With a learned potential, quasi-harmonic to first order, on a structure that the potential relaxed and DFT didn't, we obtain for spinel zinc gallium oxide (Fd-3m) an α_c (300 K, MLIP) of 6.2 ×10⁻⁶ K⁻¹.